First-principles data

According to r2SCAN, rhombohedral CdZn<sub>4</sub>Se<sub>2</sub>Te<sub>3</sub> [R3m] has a volume of 27.4 Å³/atom. At the r2SCAN level, tetragonal Ca<sub>2</sub>RuRhGe<sub>2</sub> [P-4m2] shows a volume of 20.4 Å³/atom. According to r2SCAN, tetragonal LaTaNbRu<sub>3</sub> [I4/mmm] has a volume of 18.0 Å³/atom. At the r2SCAN level, BaNiGe3 [I4mm] shows a volume of 20.3 Å³/atom.